compound & space group & case & theory & electronic heat capacity coefficient [mJ/(mol K²)] & expt. \\
\hline
orthorhombic Cr2Mn & Cmcm & -0.8% biaxial strain in the (010) plane & PBEsol+DMFT & 13.149 & - \\
tetragonal NbO & P4/nmm & on the lattice of VO & PBEsol+DMFT & 1.704 & unstrained NbO (ordered defect NaCl, Pm-3m): Sommerfeld coefficient 2.48 mJ/(mol K²) \\